[hybrid DFT (HSE06)] Sn2HgZnAs4 in I-4: energy of mixing ΔE_mix (reference states: HgSnAs2 and ZnSnAs2, both in space group I-42d) = 6.205 meV per atom